Computed values

[r2SCAN] farringtonite Mg3P2O8, (011) slab, O termination above Mg, O, P and O, from the bulk band edges: VBM depth below vacuum = 8.3 eV
[HSE06] VO5P (space group #85), (001) slab, O termination above V, from the bulk band edges: VBM depth below vacuum = 9.7 eV
[HSE06] β-K2SO4-type CoRb2Cl4, (001) slab, Rb termination above 2 Cl, pattern: 2 of 2 that end so, from the bulk band edges: VBM depth below vacuum = 6.6 eV
[r2SCAN] VOCl (space group Pmmn), (001) surface: VBM depth below vacuum = 6.1 eV
[HSE06] NbLa2O5 (space group #87), (321) slab, O termination above O and LaNbO, from the bulk band edges: VBM depth below vacuum = 6.2 eV
[HISS] Fe2PVO7, thin (010)-oriented layer, ~8 Å thick ({11-20} of the parent hexagonal lattice) (remark: doubtful: this k-mesh is coarse for a metal): VBM depth below vacuum = 6.8 eV
[r2SCAN] GaIn4P5 (space group #82), (100) slab, film thickness 18.3 Å: VBM depth below vacuum = 4.8 eV
[r2SCAN] Au4Rb3Cs (space group #166), (10-10) slab, film thickness 8.3 Å: VBM depth below vacuum = 3.8 eV